First-principles data

[SevenNet-0 (machine-learned potential)] Nb-Co-Cu compound Nb4Co7Cu (P2/m, monoclinic), [001] axis strained uniaxially by +0.5%: energy difference ΔE with respect to the unstrained lattice = 0.123 meV atom⁻¹, uniaxial stress σ (positive in tension) = 0.603 GPa
[r2SCAN] osmium chloride OsCl4 (P-31m, trigonal): largest site-resolved magnetic moment = 1.23 μB, magnetization = 0.00 T, energy of the lowest non-ferromagnetic order relative to the ferromagnetic state = -48 meV per magnetic atom